Simulation summary

DFT-r2SCAN predicts that Ca3ScMg4 (P4/mmm) has a Sc-site Vzz of 1.80 ×10²¹ V/m², an asymmetry parameter η of the Sc EFG tensor of 0.00, a size of the Sc NMR quadrupolar coupling CQ of 9.55 MHz and a highest-frequency Sc NQR line of 2.05 MHz.
DFT-r2SCAN predicts that LuVO4 (P4/nbm) has a Lu-site Vzz of 12.5 ×10²¹ V/m², an asymmetry parameter η of the Lu EFG tensor of 0.00, a size of the Lu NMR quadrupolar coupling CQ of 1057 MHz, a highest-frequency Lu NQR line of 227 MHz, a V-site Vzz of -8.24 ×10²¹ V/m² and an asymmetry parameter η of the V EFG tensor of 0.00.
r2SCAN+rVV10 predicts that C₁₄H₁₁NO (P2₁) has an O-site Vzz of 13.9 ×10²¹ V/m², an asymmetry parameter η of the O EFG tensor of 0.42, a size of the O NMR quadrupolar coupling CQ of 8.63 MHz, a highest-frequency O NQR line of 2.51 MHz, a N-site Vzz of -4.14 ×10²¹ V/m² and an asymmetry parameter η of the N EFG tensor of 0.67.
DFT-r2SCAN predicts that Na₂H₂Te (C2/c) has a Na-site Vzz of 0.082 ×10²¹ V/m², an asymmetry parameter η of the Na EFG tensor of 0.24, a size of the Na NMR quadrupolar coupling CQ of 0.206 MHz, a highest-frequency Na NQR line of 0.104 MHz, a H-site Vzz of 3.08 ×10²¹ V/m² and an asymmetry parameter η of the H EFG tensor of 0.00.
DFT-r2SCAN gives Y₂IrSi (P2₁/m) a Si-site Vzz of 0.90 ×10²¹ V/m².
DFT-r2SCAN predicts that Pd₂Pt₇CuSb₂ (Cmmm) has a Pd-site Vzz of -7.97 ×10²¹ V/m², an asymmetry parameter η of the Pd EFG tensor of 0.03, a size of the Pd NMR quadrupolar coupling CQ of 127 MHz, a highest-frequency Pd NQR line of 38.1 MHz, a Cu-site Vzz of 1.19 ×10²¹ V/m² and an asymmetry parameter η of the Cu EFG tensor of 0.47.
r2SCAN+U gives Na₂CrSiO₄(CO₃) (P2₁/m) a Na-site Vzz of -0.91 ×10²¹ V/m², an asymmetry parameter η of the Na EFG tensor of 0.89, a size of the Na NMR quadrupolar coupling CQ of 2.29 MHz, a highest-frequency Na NQR line of 1.29 MHz, a Cr-site Vzz of -7.35 ×10²¹ V/m² and an asymmetry parameter η of the Cr EFG tensor of 0.75.
r2SCAN+rVV10 gives Bi(AsF₆)F₂ (P2₁/m) a Bi-site Vzz of 15.3 ×10²¹ V/m², an asymmetry parameter η of the Bi EFG tensor of 0.35, a size of the Bi NMR quadrupolar coupling CQ of 156 MHz, a highest-frequency Bi NQR line of 25.7 MHz, an As-site Vzz of 5.01 ×10²¹ V/m² and an asymmetry parameter η of the As EFG tensor of 0.55.
DFT-r2SCAN gives HfWCr₄ (F-43m) a Hf-site Vzz of 0.00 ×10²¹ V/m², a W-site Vzz of 0.00 ×10²¹ V/m², a Cr-site Vzz of -2.28 ×10²¹ V/m², an asymmetry parameter η of the Cr EFG tensor of 0.00, a size of the Cr NMR quadrupolar coupling CQ of 8.27 MHz and a highest-frequency Cr NQR line of 4.14 MHz.
DFT-r2SCAN gives V₅GaC₂ (Immm) a Ga-site Vzz of 7.63 ×10²¹ V/m², an asymmetry parameter η of the Ga EFG tensor of 0.01, a size of the Ga NMR quadrupolar coupling CQ of 31.6 MHz, a highest-frequency Ga NQR line of 15.8 MHz, a C-site Vzz of -0.07 ×10²¹ V/m² and an asymmetry parameter η of the C EFG tensor of 0.50.
DFT-r2SCAN gives Zr₂Ni₄InAl (P-3m1) a Zr-site Vzz of -5.25 ×10²¹ V/m², an asymmetry parameter η of the Zr EFG tensor of 0.00, a size of the Zr NMR quadrupolar coupling CQ of 22.4 MHz, a highest-frequency Zr NQR line of 6.71 MHz, an In-site Vzz of 18.9 ×10²¹ V/m² and an asymmetry parameter η of the In EFG tensor of 0.00.
r2SCAN+U gives LiCaMnF₆ (C2/c) a Li-site Vzz of -0.082 ×10²¹ V/m², an asymmetry parameter η of the Li EFG tensor of 0.31, a size of the Li NMR quadrupolar coupling CQ of 0.079 MHz, a highest-frequency Li NQR line of 0.040 MHz, a Ca-site Vzz of 2.24 ×10²¹ V/m² and an asymmetry parameter η of the Ca EFG tensor of 0.48.
r2SCAN+U gives CaV(PO4)2 (C2/m) a Ca-site Vzz of -3.65 ×10²¹ V/m², an asymmetry parameter η of the Ca EFG tensor of 0.84, a size of the Ca NMR quadrupolar coupling CQ of 3.60 MHz, a highest-frequency Ca NQR line of 0.714 MHz, a V-site Vzz of -5.30 ×10²¹ V/m² and an asymmetry parameter η of the V EFG tensor of 0.88.
DFT-r2SCAN predicts that SrFeOSe (Pnma) has an O-site Vzz of 3.40 ×10²¹ V/m², an asymmetry parameter η of the O EFG tensor of 0.38, a size of the O NMR quadrupolar coupling CQ of 2.10 MHz, a highest-frequency O NQR line of 0.614 MHz, a Se-site Vzz of -6.68 ×10²¹ V/m² and an asymmetry parameter η of the Se EFG tensor of 0.82.
DFT-r2SCAN predicts that HfZrFe₄ (F-43m) has a Hf-site Vzz of 0.00 ×10²¹ V/m², a Zr-site Vzz of 0.00 ×10²¹ V/m², a Fe-site Vzz of -5.18 ×10²¹ V/m² and an asymmetry parameter η of the Fe EFG tensor of 0.00.
DFT-r2SCAN predicts that MnFe₆Co₅ (Cmmm) has a Mn-site Vzz of -0.25 ×10²¹ V/m², an asymmetry parameter η of the Mn EFG tensor of 0.69, a size of the Mn NMR quadrupolar coupling CQ of 2.00 MHz and a highest-frequency Mn NQR line of 0.558 MHz.
DFT-r2SCAN predicts that Sr₃AgAl₃Ge₂ (P-62m) has a Sr-site Vzz of 2.27 ×10²¹ V/m², an asymmetry parameter η of the Sr EFG tensor of 0.01, a size of the Sr NMR quadrupolar coupling CQ of 16.8 MHz, a highest-frequency Sr NQR line of 2.79 MHz, an Ag-site Vzz of -2.15 ×10²¹ V/m² and an asymmetry parameter η of the Ag EFG tensor of 0.00.
DFT-r2SCAN gives Fe2Pt5Al (Pbam) a Fe-site Vzz of 5.09 ×10²¹ V/m², an asymmetry parameter η of the Fe EFG tensor of 0.45, an Al-site Vzz of 1.85 ×10²¹ V/m², an asymmetry parameter η of the Al EFG tensor of 0.10, a size of the Al NMR quadrupolar coupling CQ of 6.57 MHz and a highest-frequency Al NQR line of 1.97 MHz.
DFT-r2SCAN gives ZnVAsO₆ (P-31c) an O-site Vzz of 7.12 ×10²¹ V/m², an asymmetry parameter η of the O EFG tensor of 0.89, a size of the O NMR quadrupolar coupling CQ of 4.41 MHz and a highest-frequency O NQR line of 1.19 MHz.
DFT-r2SCAN gives Ca₂Pt₄Ga₃Al (P-4m2) a Ca-site Vzz of 1.25 ×10²¹ V/m², an asymmetry parameter η of the Ca EFG tensor of 0.18, a size of the Ca NMR quadrupolar coupling CQ of 1.23 MHz, a highest-frequency Ca NQR line of 0.263 MHz, an Al-site Vzz of -1.23 ×10²¹ V/m² and an asymmetry parameter η of the Al EFG tensor of 0.00.
r2SCAN+rVV10 predicts that CsAgPuSeS₂ (P2₁/m) has a Cs-site Vzz of 5.18 ×10²¹ V/m², an asymmetry parameter η of the Cs EFG tensor of 0.94, a size of the Cs NMR quadrupolar coupling CQ of 0.430 MHz, a highest-frequency Cs NQR line of 0.083 MHz, an Ag-site Vzz of -1.14 ×10²¹ V/m² and an asymmetry parameter η of the Ag EFG tensor of 0.24.
DFT-r2SCAN predicts that KCaNb2O6F (Imma) has a K-site Vzz of -1.64 ×10²¹ V/m², an asymmetry parameter η of the K EFG tensor of 0.14, a size of the K NMR quadrupolar coupling CQ of 2.39 MHz, a highest-frequency K NQR line of 1.20 MHz, a Ca-site Vzz of -6.48 ×10²¹ V/m² and an asymmetry parameter η of the Ca EFG tensor of 0.19.
DFT-r2SCAN predicts that In₁₅GaSn₄ (P4/mmm) has a Ga-site Vzz of -1.34 ×10²¹ V/m², an asymmetry parameter η of the Ga EFG tensor of 0.00, a size of the Ga NMR quadrupolar coupling CQ of 5.52 MHz and a highest-frequency Ga NQR line of 2.76 MHz.
r2SCAN+rVV10 predicts that Sr₂U₃S₈ (C2/m) has a Sr-site Vzz of -2.48 ×10²¹ V/m², an asymmetry parameter η of the Sr EFG tensor of 0.48, a size of the Sr NMR quadrupolar coupling CQ of 18.3 MHz and a highest-frequency Sr NQR line of 2.99 MHz.
r2SCAN+rVV10 gives BaAgAuSb₂ (P4/nmm) a Ba-site Vzz of 3.33 ×10²¹ V/m², an asymmetry parameter η of the Ba EFG tensor of 0.00, a size of the Ba NMR quadrupolar coupling CQ of 19.0 MHz, a highest-frequency Ba NQR line of 9.50 MHz, an Ag-site Vzz of -1.39 ×10²¹ V/m² and an asymmetry parameter η of the Ag EFG tensor of 0.01.
r2SCAN+U predicts that ZnCoO(PO₄) (P-1) has a Zn-site Vzz of -7.14 ×10²¹ V/m², an asymmetry parameter η of the Zn EFG tensor of 0.78, a size of the Zn NMR quadrupolar coupling CQ of 21.1 MHz, a highest-frequency Zn NQR line of 5.78 MHz, a P-site Vzz of -2.06 ×10²¹ V/m² and an asymmetry parameter η of the P EFG tensor of 0.46.
DFT-r2SCAN gives Sc6C2Sb3 (I4/mmm) a C-site Vzz of -0.19 ×10²¹ V/m² and an asymmetry parameter η of the C EFG tensor of 0.00.
DFT-r2SCAN predicts that NbNi₅Ga₄ (P4/mmm) has a Nb-site Vzz of -0.28 ×10²¹ V/m², an asymmetry parameter η of the Nb EFG tensor of 0.00, a size of the Nb NMR quadrupolar coupling CQ of 2.14 MHz and a highest-frequency Nb NQR line of 0.356 MHz.
r2SCAN+rVV10 gives ZnIn2TeS3 (P2/m) a Zn-site Vzz of -2.98 ×10²¹ V/m², an asymmetry parameter η of the Zn EFG tensor of 0.86, a size of the Zn NMR quadrupolar coupling CQ of 8.79 MHz, a highest-frequency Zn NQR line of 2.38 MHz, a Te-site Vzz of -18.7 ×10²¹ V/m² and an asymmetry parameter η of the Te EFG tensor of 0.34.
r2SCAN+U+rVV10 predicts that CsNaCoBr₄ (P2₁/m) has a Cs-site Vzz of -4.36 ×10²¹ V/m², an asymmetry parameter η of the Cs EFG tensor of 0.67, a size of the Cs NMR quadrupolar coupling CQ of 0.361 MHz, a highest-frequency Cs NQR line of 0.074 MHz, a Na-site Vzz of -0.64 ×10²¹ V/m² and an asymmetry parameter η of the Na EFG tensor of 0.14.
r2SCAN+rVV10 gives Ca₅SnSe₆ (C2/m) a Sn-site Vzz of 0.34 ×10²¹ V/m² and an asymmetry parameter η of the Sn EFG tensor of 0.13.
DFT-r2SCAN gives La₂Al₂Sn (Cmcm) a Sn-site Vzz of -6.65 ×10²¹ V/m² and an asymmetry parameter η of the Sn EFG tensor of 0.22.